DFT results

| Crystal | Symmetry | Functional | Position of the strongest Raman peak [1/cm] | Percent area of the most intense Raman band | Raman scattering efficiency S of the strongest mode [×10⁻⁹ per cm per sr] | Raman efficiency (total) [×10⁻⁹ per cm per sr] | Mean optical dielectric constant |
|---|---|---|---|---|---|---|---|
| Cu2ZnSiSeS3 | Cm | DFT (r2SCAN) | 339 | 33 | 1900 | 5600 | 7.10 |